HfIrO6Y (space group P-31c) / hybrid DFT (HSE06) / calculated min. direct gap 1.53 eV
Ce3Pu2O9 (space group I-4m2) / r2SCAN+U / shortest Pu–O distance 2.22 Å / shortest Ce–O distance 2.31 Å
Ag2AlCu (space group P4mm) / DFT (r2SCAN) / real part of the dielectric function at 633 nm -14 / absorptive part ε_2 of the complex permittivity for 633 nm light 13
amorphous Al0.62Si0.38O1.01N0.454 / DFT (r2SCAN) (remark: a learned potential made the glass) / calculated band gap E_g including band-tail states 3.232 eV
Tl3In2GaI6 (space group C2/m) / r2SCAN+rVV10 / distance to the convex hull 64 meV atom⁻¹ / cohesive energy per atom 2.55 eV per atom / ρ_calc 5.75 g/cc / formation energy with SOC -0.498 eV per atom
B2CaNiRu (space group I-4m2) / DFT (r2SCAN) / ħω_p,a 2.4 eV / Drude plasma energy ħω_p in the c direction 0.65 eV
B4BaBi2O10 (space group P21/c), Si incorporated on the B sublattice, atomic position 4e: 0.22, 0.58, 0.33 / r2SCAN with HSE06 band edges / ZPL energy for hole capture by the 0 charge state 3.54 eV / relaxation energy E_rel (hole capture, initial charge 0) 1.18 eV / average phonon energy for hole capture in charge state 0 54 meV / lower bound on the HR factor for hole capture at charge 0 21.8 / classical barrier for nonradiative hole capture in charge state 0 1.18 eV / luminescence band maximum for radiative capture of a hole by the defect with charge 0 2.36 eV
A-type O3Y2, C incorporated on the O sublattice, 1a site at (0, 0, 0) / r2SCAN with HSE06 band edges (remark: further charges may be stable) / unpaired electron number in the q = +4 state 0.00 / unpaired electron number in the q = +2 state 2 / unpaired electron number in the q = +1 state 1 / unpaired electron number in the q = 0 state 2 / unpaired electron number in the q = -1 state 1 / unpaired electron number in the q = -2 state 0.00
Na2PdSe2 (space group Cmc21), electrons / r2SCAN + SOC (remark: The undoped crystal's own electrons and holes change the coefficient by 10 μV/K or more up to 10¹⁹ per cm³ at 900 K, and the second set's often at heavier doping and lower temperature too. Those values hang on the gap, and on giving electrons and holes the same relaxation time. r2SCAN usually makes a gap too narrow. HSE06 gives these bands a gap of 1.54 eV) / (S²σ/τ)_max at room temperature 17 ×10¹⁰ W/(m K² s) / (S²σ/τ)_max at T = 600 K 41 ×10¹⁰ W/(m K² s) / (S²σ/τ)_max at T = 900 K 69 ×10¹⁰ W/(m K² s)
CaPtZnSi2 (space group I-4m2) / DFT (r2SCAN) / enthalpy of formation -0.70 eV per atom
Ag2PdSc (space group Pmmn) / DFT (r2SCAN) / lightness in the CIE L*a*b* color space 73 / CIELAB a* (+ red, − green) 1 / color parameter b* -2 / C* 3
IrLaO6Ra2 (space group Fm-3m) / DFT (r2SCAN) / Curie temperature (Tc) 261 K / MFA critical temperature T_c 332 K / Weiss temperature 332 K / energy width of the spin-wave spectrum 118 meV
(102) As2Ba2MnO2Zn2 surface (space group I4/mmm) / DFT (r2SCAN) / specific surface energy 0.76 J m-2
BiSbTe3 (space group P21/m) / r2SCAN + SOC / valence-band spin-splitting energy 0.00 meV / VB spin-splitting coefficient α 0.00 eV Å / conduction band spin-splitting energy 0.00 meV / spin-splitting strength α in the conduction band 0.00 eV Å
MgAl2O4(110) with a FeCo(110) overlayer / r2SCAN+rVV10 with HSE06 band edges (remark: this method failed a lab check: a barrier's change between two metals on one substrate) / n-type Schottky barrier height 3.25 eV / p-type Schottky barrier height 4.02 eV
Ba4GeSiS8 (space group Pmc21) / r2SCAN+rVV10 / main component V_zz of the EFG tensor at Ge 2.43 ×10²¹ V/m² / asymmetry parameter η of the Ge EFG tensor 0.08 / magnitude of e²qQ/h at the Ge site 11.5 MHz / highest ν_NQR(Ge) 1.92 MHz / main component V_zz of the EFG tensor at Si 0.30 ×10²¹ V/m² / asymmetry parameter η of the Si EFG tensor 0.87
KTa0.25Nb0.75O3/SrTiO3 on SrTiO3(001) / a dielectric-dependent hybrid + SOC / E_v(KTa0.25Nb0.75O3) - E_v(SrTiO3) -0.305 eV / calculated band gap of KTa0.25Nb0.75O3 3.12 eV / calculated band gap of SrTiO3 3.45 eV
film of CoSi on ZnS(110) / DFT (r2SCAN) / interface energy per unit area 2.12 J m-2
Mn3(PO4)2 (space group P21/c) / r2SCAN+U / net spin moment 0.00 μ_B/atom
MgSc2HfN4 (space group P2/m) / r2SCAN + SOC (remark: The undoped crystal's own electrons and holes change the coefficient by 10 μV/K or more up to 10¹⁸ per cm³ at 300 K, up to 10²⁰ at 600 K and up to 10²⁰ at 900 K, and the second set's often at heavier doping and lower temperature too. Those values, of which some even have their sign reversed, hang on the gap, and on giving electrons and holes the same relaxation time. r2SCAN usually makes a gap too narrow. HSE06 gives these bands a gap of 0.72 eV) / σ/τ in the direction of maximum conductivity at zero doping and T = 300 K 0.12 ×10¹⁸ per Ω m s / σ/τ in the direction of maximum conductivity at zero doping and T = 600 K 1.5 ×10¹⁸ per Ω m s / σ/τ in the direction of maximum conductivity at zero doping and T = 900 K 4.7 ×10¹⁸ per Ω m s / intrinsic conductivity per relaxation time σ/τ at room temperature along the second most conductive axis 0.11 ×10¹⁸ per Ω m s / intrinsic conductivity per relaxation time σ/τ at 600 K along the second most conductive axis 1.5 ×10¹⁸ per Ω m s / intrinsic conductivity per relaxation time σ/τ at 900 K along the second most conductive axis 4.6 ×10¹⁸ per Ω m s
AlGaO6Y2 (space group P21/c) / DFT (r2SCAN) / K_0 206 GPa
HfSe2 (space group R-3m), mobile electrons / r2SCAN + SOC (remark: The undoped crystal's own electrons and holes change the coefficient by 10 μV/K or more up to 10¹⁸ per cm³ at 600 K and up to 10¹⁹ at 900 K, and the second set's often at heavier doping and lower temperature too. Those values hang on the gap, and on giving electrons and holes the same relaxation time. r2SCAN usually makes a gap too narrow. HSE06 gives these bands a gap of 0.83 eV) / thermopower S with 1e+18 carriers/cm³ at 900 K -94 uV/K / thermopower S with 1e+19 carriers/cm³ at 900 K -346 uV/K / thermopower S with 1e+20 carriers/cm³ at 900 K -292 uV/K / thermopower S with 1e+21 carriers/cm³ at 900 K -125 uV/K
Mg3Pt2Sr (space group C2/m) / DFT (r2SCAN) / Im ε_inter at ħω = 3 eV 7.5 / Im ε_inter at ħω = 5 eV 3.3
Ga3Ti4Zn (space group Fmmm) / DFT (r2SCAN) / unscreened Drude ħω_p 4.09 eV / lowest unscreened intraband plasma energy over electric-field directions 3.42 eV / lowest plasmon frequency 16.20 eV / solar absorptance of an opaque sample 46 % / VLT (10 nm film) 27 % / spectral width of the hyperbolic regime 0.00 eV
MgSiO3 post-perovskite (space group Cmcm), +1% uniaxial strain along [010] / SCAN / calculated direct band gap 5.856 eV; vs experimental value: unstrained MgSiO3 (enstatite, Pbca): band gap = 8.8 eV (300 K, normal-incidence specular reflectance)
Ag2Ca3In (space group Cmmm) / DFT (r2SCAN) / Im ε_inter at ħω = 3 eV 6.9 / Im ε_inter at ħω = 5 eV 3.7
WxZr1−xS2 (x = 0.75) (space group R3m), randomly mixed alloy / r2SCAN+rVV10 / mean nearest-neighbor W–S bond distance 2.42 Å / mean nearest-neighbor Zr–S bond distance 2.54 Å
EuPd3Al2 (space group P6/mmm) / DFT (r2SCAN) / m(Eu) 6.83 μB
Ti2FeNiBi2 (space group I-42d) / DFT (r2SCAN) / shortest Ti–Fe distance 2.58 Å / shortest Ni–Bi distance 2.60 Å
BiScS2 (space group P1) / r2SCAN+rVV10 shifted to the HSE06 gap / long-wavelength refractive index 3.20 / ε_∞ 10.2 / 589 nm refractive index 3.70 / Δn (long-wavelength limit) 0.271 / refractive-index anisotropy at 589 nm 0.322 / direct absorption edge (α = 1 μm⁻¹) 1.21 eV
Ba3Mg3Sn8 (space group Immm) / DFT (r2SCAN) / average Ba Bader charge 1.27 e / average Mg Bader charge 1.22 e / average Sn Bader charge -0.93 e
Se2Ta, freestanding sheet, bilayer, parallel stacking, Se above subsurface Se / HSE06+D3(BJ) / calculated band gap E_g 0.00 eV